Sn2SSe2Te in P3m1
functional: rVV10
remark: without LO-TO splitting
top optical phonon: 264 cm⁻¹

Ruddlesden–Popper NaPrTiO4 (001), outermost layer Na, subsurface O
functional: r2SCAN meta-GGA
outer atoms move out from slab middle (Na): -0.07 Å